Compound  Symmetry  Theory  Result
ZnSb2H4F16  P-1  r²SCAN + SOC  valence spin splitting 0.00 meV; valence spin splitting coefficient α 0.00 eV Å; conduction spin splitting 0.00 meV; conduction spin splitting coefficient α 0.00 eV Å
CaIn2Te4  I-4  r²SCAN + SOC  valence spin splitting 290 meV; conduction spin splitting 0.00 meV; conduction spin splitting coefficient α 0.19 eV Å
Ag2HgGeSe2S2  Fmm2  r²SCAN + SOC  valence spin splitting 9 meV; valence spin splitting coefficient α 0.47 eV Å; conduction spin splitting 6 meV; conduction spin splitting coefficient α 0.70 eV Å
Fr2TeBr4Cl2  I4/mmm  r²SCAN + SOC  valence spin splitting 0.00 meV; valence spin splitting coefficient α 0.00 eV Å; conduction spin splitting 0.00 meV; conduction spin splitting coefficient α 0.00 eV Å